Li4PaU3S8 (No. 166) / DFT-r2SCAN / energy above the ground-state hull: 49 meV/atom / cohesive energy Ec: 5.02 eV/atom / density: 6.10 g/cm³ / DFT+SOC formation energy: -1.718 eV/atom
Na2BiGaBr6 (R3) / r²SCAN+rVV10 / energy above the ground-state hull: 88 meV/atom / cohesive energy Ec: 2.80 eV/atom / density: 4.22 g/cm³ / DFT+SOC formation energy: -1.092 eV/atom
RaSrHfZrO6 (No. 11) / DFT-r2SCAN / energy above the ground-state hull: 21 meV/atom / cohesive energy Ec: 6.80 eV/atom / density: 7.75 g/cm³ / DFT+SOC formation energy: -3.563 eV/atom
Sr2LaNbN4 (No. 31) / DFT-r2SCAN / energy above the ground-state hull: 21 meV/atom / cohesive energy Ec: 5.47 eV/atom / density: 4.94 g/cm³
Li3Cr2PuSe6 (No. 12) / DFT-r2SCAN / energy above the ground-state hull: 34 meV/atom / cohesive energy Ec: 3.81 eV/atom / density: 5.74 g/cm³ / DFT+SOC formation energy: -1.289 eV/atom
SrSn2Se3 (Immm) / r²SCAN+rVV10 / energy above the ground-state hull: 56 meV/atom / cohesive energy Ec: 3.89 eV/atom / density: 5.50 g/cm³ / DFT+SOC formation energy: -1.050 eV/atom
LaRhIrO6 (P-31c) / DFT-r2SCAN / energy above the ground-state hull: 47 meV/atom / cohesive energy Ec: 5.41 eV/atom / density: 7.24 g/cm³ / DFT+SOC formation energy: -1.695 eV/atom
KInCl3 (No. 147) / r²SCAN+rVV10 / energy above the ground-state hull: 0.0 meV/atom / cohesive energy Ec: 3.26 eV/atom / density: 2.99 g/cm³
Rb3SeF7 (No. 127) / DFT-r2SCAN / energy above the ground-state hull: 14 meV/atom / cohesive energy Ec: 3.46 eV/atom / density: 3.89 g/cm³
C10H18Al2N2O12 (C2) / r²SCAN+rVV10 / energy above the ground-state hull: 137 meV/atom / cohesive energy Ec: 4.81 eV/atom / density: 1.90 g/cm³
Ca3O2(AsO4) (No. 36) / DFT-r2SCAN / energy above the ground-state hull: 72 meV/atom / cohesive energy Ec: 5.14 eV/atom / density: 3.42 g/cm³
EuPdSbO6 (No. 163) / DFT-r2SCAN / energy above the ground-state hull: 0.0 meV/atom / cohesive energy Ec: 4.59 eV/atom / density: 6.72 g/cm³ / DFT+SOC formation energy: -1.717 eV/atom
KBe2InF8 (C2/m) / DFT-r2SCAN / energy above the ground-state hull: 29 meV/atom / cohesive energy Ec: 4.70 eV/atom / density: 3.12 g/cm³
KPuO2(CO3) (No. 194) / DFT-r2SCAN / energy above the ground-state hull: 0.0 meV/atom / cohesive energy Ec: 5.69 eV/atom / density: 5.58 g/cm³ / DFT+SOC formation energy: -2.467 eV/atom
cobalt tantalate (CoTa2O6) (No. 150) / r²SCAN+U / energy above the ground-state hull: 12 meV/atom / density: 8.58 g/cm³ / DFT+SOC formation energy: -2.799 eV/atom
Ca3P3N7 (No. 13) / DFT-r2SCAN / energy above the ground-state hull: 16 meV/atom / cohesive energy Ec: 5.00 eV/atom / density: 3.22 g/cm³
K5BaH7 (No. 63) / DFT-r2SCAN / energy above the ground-state hull: 34 meV/atom / cohesive energy Ec: 2.08 eV/atom / density: 1.95 g/cm³
Fr2RbInI6 (No. 225) / r²SCAN+rVV10 / energy above the ground-state hull: 55 meV/atom / density: 4.74 g/cm³ / DFT+SOC formation energy: -1.250 eV/atom
U2AuSb4 (No. 115) / r²SCAN+rVV10 / energy above the ground-state hull: 0.0 meV/atom / cohesive energy Ec: 4.38 eV/atom / density: 10.38 g/cm³
RbK2Au3Sb2 (No. 166) / r²SCAN+rVV10 / energy above the ground-state hull: 0.0 meV/atom / cohesive energy Ec: 2.98 eV/atom / density: 6.88 g/cm³ / DFT+SOC formation energy: -0.510 eV/atom
Na2AcPuTe4 (No. 10) / r²SCAN+rVV10 / energy above the ground-state hull: 8 meV/atom / cohesive energy Ec: 3.98 eV/atom / density: 6.19 g/cm³ / DFT+SOC formation energy: -1.483 eV/atom
CrSbBr6 (No. 5) / r²SCAN+U+rVV10 / energy above the ground-state hull: 27 meV/atom / density: 4.46 g/cm³ / DFT+SOC formation energy: -0.796 eV/atom
Ba2LaNpO6 (P21/c) / r²SCAN+U / energy above the ground-state hull: 0.0 meV/atom / density: 7.08 g/cm³
C11H6AgNO4 (P-1) / r²SCAN+rVV10 / energy above the ground-state hull: 232 meV/atom / cohesive energy Ec: 5.44 eV/atom / density: 2.38 g/cm³
SrGaAsO (No. 186) / DFT-r2SCAN / energy above the ground-state hull: 0.0 meV/atom / cohesive energy Ec: 4.39 eV/atom / density: 4.97 g/cm³
LiAgZrF6 (No. 163) / DFT-r2SCAN / energy above the ground-state hull: 57 meV/atom / cohesive energy Ec: 4.90 eV/atom / density: 4.16 g/cm³
CsTbCdCl6 (P312) / r²SCAN+rVV10 (remark: 4f levels left out) / energy above the ground-state hull: 49 meV/atom / density: 3.31 g/cm³
C22H36N4O8 (No. 2) / r²SCAN+rVV10 / energy above the ground-state hull: 179 meV/atom / cohesive energy Ec: 4.54 eV/atom / density: 1.40 g/cm³
RbCeMgTe3 (No. 63) / r²SCAN+rVV10 / energy above the ground-state hull: 11 meV/atom / cohesive energy Ec: 3.86 eV/atom / density: 4.70 g/cm³ / DFT+SOC formation energy: -1.433 eV/atom
Cs2ThCl8 (No. 12) / r²SCAN+rVV10 / energy above the ground-state hull: 67 meV/atom / cohesive energy Ec: 3.75 eV/atom / density: 3.37 g/cm³ / DFT+SOC formation energy: -2.075 eV/atom
Ba2TeS (P63/mmc) / r²SCAN+rVV10 / energy above the ground-state hull: 61 meV/atom / cohesive energy Ec: 4.73 eV/atom / density: 4.78 g/cm³ / DFT+SOC formation energy: -2.217 eV/atom
Tl3Zn2F7 (No. 139) / DFT-r2SCAN / energy above the ground-state hull: 0.0 meV/atom / cohesive energy Ec: 3.55 eV/atom / density: 7.76 g/cm³ / DFT+SOC formation energy: -2.225 eV/atom